Calculated properties

At the r²SCAN level, Sr2PdGe in Amm2 shows a K_0 of 40 GPa. At the r²SCAN level, hexagonal AuCuY in #187 shows a Fermi-level density of states of 0.52 per eV per atom. According to r²SCAN+rVV10, orthorhombic MnCd2MgTe4 in #25 has a net magnetic moment μ of 0.00 μB per atom. According to r²SCAN, trigonal Ga2ZnPt2Y in #164 has a principal EFG component V_zz at the Ga site of 8.75 ×10²¹ V/m², a Ga-site field-gradient asymmetry parameter of 0.00, an unsigned quadrupole coupling constant (QCC) of Ga of 36.2 MHz and a highest nuclear quadrupole resonance frequency of gallium of 18.1 MHz.